Q: What does self-consistent phonons (a learned potential corrected by PBEsol, on DFT's structure as the potential relaxed it when warm) give for RhZn2 (I4/mmm) (temperature: 300)?
A: The vibrational entropy at 300 K (SCPH, PBEsol-corrected ML potential) is 103.5 J/(mol K) and the dynamical stabilization temperature (SCPH, PBEsol-corrected potential) is 0.0 K.